Task: estimate the r²SCAN+rVV10 with HSE06 band edges result for F-43m BP (110) covered by C2/m HgCdO2 (11-1).
Answer: hole barrier from the film into the substrate -1.20 eV and electron barrier from the substrate into the film -1.30 eV

Task: estimate the r2SCAN result for GaTi2V2Se8 (Imm2, no. 44).
Answer: average Bader charge of Ga 1.08 e, average Bader charge of Ti 1.69 e, average Bader charge of V 1.35 e and average Bader charge of Se -0.89 e

Q: What does r2SCAN give for Cu3ZnGa (Cmcm, no. 63)?
A: The ħω_p (intraband, unscreened) is 8.20 eV, the lowest bare plasma energy over all polarisations is 7.48 eV, the energy of the lowest plasmon mode is 13.97 eV, the negative of the ratio of the real to the imaginary part of the permittivity at 633 nm is 2.1, the opaque-surface solar absorptance α_sol is 22 % and the visible light transmittance of a 10 nm film is 43 %.

Q: What does r2SCAN give for NaPdF3 (P21/m, no. 11)?
A: The energy separation between the two highest valence bands is 0.69 eV.